Computed values

1. rhombohedral Al1 Au4 Ca1 Y2 in #166: DFT (r2SCAN) volume-normalised absorption cross-section of a small spherical particle in water over 400–700 nm 23 μm²/μm³, volume-normalised absorption cross-section of a small spherical particle in water over 700–1350 nm 4.7 μm²/μm³
2. orthorhombic Au1 Ba1 In1 Sr1 in #38: DFT (r2SCAN) volume-normalised absorption cross-section of a small spherical particle in water over 400–700 nm 36 μm²/μm³, volume-normalised absorption cross-section of a small spherical particle in water over 700–1350 nm 8.8 μm²/μm³
3. tetragonal Ba2 Ca1 Pt4 Sb3 in #115: r2SCAN+rVV10 volume-normalised absorption cross-section of a small spherical particle in water over 400–700 nm 19 μm²/μm³, volume-normalised absorption cross-section of a small spherical particle in water over 700–1350 nm 7.4 μm²/μm³
4. monoclinic Nb1 Si4 W1 in #12: DFT (r2SCAN) volume-normalised absorption cross-section of a small spherical particle in water over 400–700 nm 6.4 μm²/μm³, volume-normalised absorption cross-section of a small spherical particle in water over 700–1350 nm 5.6 μm²/μm³
5. trigonal C1 Ga1 N1 Ti3 in #164: DFT (r2SCAN) volume-normalised absorption cross-section of a small spherical particle in water over 400–700 nm 15 μm²/μm³, volume-normalised absorption cross-section of a small spherical particle in water over 700–1350 nm 4.9 μm²/μm³
6. Sc6PdAs2S3 in C2/m: DFT (r2SCAN) volume-normalised absorption cross-section of a small spherical particle in water over 400–700 nm 19 μm²/μm³, volume-normalised absorption cross-section of a small spherical particle in water over 700–1350 nm 11 μm²/μm³
7. tetragonal Ba2 Ca1 Mg3 in #123: DFT (r2SCAN) volume-normalised absorption cross-section of a small spherical particle in water over 400–700 nm 31 μm²/μm³, volume-normalised absorption cross-section of a small spherical particle in water over 700–1350 nm 9.6 μm²/μm³
8. hexagonal Ga3 Rh2 Ti3 in #189: DFT (r2SCAN) volume-normalised absorption cross-section of a small spherical particle in water over 400–700 nm 12 μm²/μm³, volume-normalised absorption cross-section of a small spherical particle in water over 700–1350 nm 3.7 μm²/μm³
9. tetragonal Au1 Pt2 Ti1 in #123: DFT (r2SCAN) volume-normalised absorption cross-section of a small spherical particle in water over 400–700 nm 6.9 μm²/μm³, volume-normalised absorption cross-section of a small spherical particle in water over 700–1350 nm 2.7 μm²/μm³
10. orthorhombic Be3 Co1 Ni2 in #65: DFT (r2SCAN) volume-normalised absorption cross-section of a small spherical particle in water over 400–700 nm 16 μm²/μm³, volume-normalised absorption cross-section of a small spherical particle in water over 700–1350 nm 5.2 μm²/μm³
11. tetragonal Fe1 Ga2 Ti2 in #141: DFT (r2SCAN) volume-normalised absorption cross-section of a small spherical particle in water over 400–700 nm 12 μm²/μm³, volume-normalised absorption cross-section of a small spherical particle in water over 700–1350 nm 3.1 μm²/μm³
12. monoclinic SnTe₂ (tin ditelluride) in #11: r2SCAN+rVV10 volume-normalised absorption cross-section of a small spherical particle in water over 400–700 nm 13 μm²/μm³, volume-normalised absorption cross-section of a small spherical particle in water over 700–1350 nm 3.0 μm²/μm³
13. MgZr2Sn in I4/mmm: DFT (r2SCAN) volume-normalised absorption cross-section of a small spherical particle in water over 400–700 nm 13 μm²/μm³, volume-normalised absorption cross-section of a small spherical particle in water over 700–1350 nm 6.1 μm²/μm³
14. orthorhombic Mo5 Nb6 Rh1 in #71: DFT (r2SCAN) volume-normalised absorption cross-section of a small spherical particle in water over 400–700 nm 11 μm²/μm³, volume-normalised absorption cross-section of a small spherical particle in water over 700–1350 nm 3.2 μm²/μm³
15. Sr2RuIrSi2 in P-4m2: DFT (r2SCAN) volume-normalised absorption cross-section of a small spherical particle in water over 400–700 nm 22 μm²/μm³, volume-normalised absorption cross-section of a small spherical particle in water over 700–1350 nm 8.5 μm²/μm³
16. cubic Ga1 Li1 Pt1 Rh1 in #216: DFT (r2SCAN) volume-normalised absorption cross-section of a small spherical particle in water over 400–700 nm 18 μm²/μm³, volume-normalised absorption cross-section of a small spherical particle in water over 700–1350 nm 6.1 μm²/μm³
17. tetragonal Ba1 Ge2 Pt2 in #139: DFT (r2SCAN) volume-normalised absorption cross-section of a small spherical particle in water over 400–700 nm 27 μm²/μm³, volume-normalised absorption cross-section of a small spherical particle in water over 700–1350 nm 4.8 μm²/μm³
18. tetragonal Ru3 Ta1 in #139: DFT (r2SCAN) volume-normalised absorption cross-section of a small spherical particle in water over 400–700 nm 8.7 μm²/μm³, volume-normalised absorption cross-section of a small spherical particle in water over 700–1350 nm 3.1 μm²/μm³
19. orthorhombic Ba1 Se4 Zr2 in #63: r2SCAN+rVV10 volume-normalised absorption cross-section of a small spherical particle in water over 400–700 nm 11 μm²/μm³, volume-normalised absorption cross-section of a small spherical particle in water over 700–1350 nm 8.1 μm²/μm³
20. tetragonal B1 Cu2 Se4 Sr1 in #121: DFT (r2SCAN) volume-normalised absorption cross-section of a small spherical particle in water over 400–700 nm 4.1 μm²/μm³, volume-normalised absorption cross-section of a small spherical particle in water over 700–1350 nm 12 μm²/μm³
21. monoclinic Au1 Ba2 Sn2 in #12: DFT (r2SCAN) volume-normalised absorption cross-section of a small spherical particle in water over 400–700 nm 18 μm²/μm³, volume-normalised absorption cross-section of a small spherical particle in water over 700–1350 nm 5.8 μm²/μm³
22. hexagonal Ca1 In1 Pd2 in #194: DFT (r2SCAN) volume-normalised absorption cross-section of a small spherical particle in water over 400–700 nm 32 μm²/μm³, volume-normalised absorption cross-section of a small spherical particle in water over 700–1350 nm 5.4 μm²/μm³
23. MgNi4Sn5 in C2/m: DFT (r2SCAN) volume-normalised absorption cross-section of a small spherical particle in water over 400–700 nm 18 μm²/μm³, volume-normalised absorption cross-section of a small spherical particle in water over 700–1350 nm 4.3 μm²/μm³
24. TiRh4 in I4/m: DFT (r2SCAN) volume-normalised absorption cross-section of a small spherical particle in water over 400–700 nm 6.6 μm²/μm³, volume-normalised absorption cross-section of a small spherical particle in water over 700–1350 nm 2.0 μm²/μm³